First-principles data

r²SCAN gives Zr2IrPd (space group Amm2) an intensity reflection coefficient at 450 nm of 49 %, an intensity reflection coefficient at 550 nm of 51 %, an intensity reflection coefficient at 633 nm of 55 % and an intensity reflection coefficient at 650 nm of 54 %.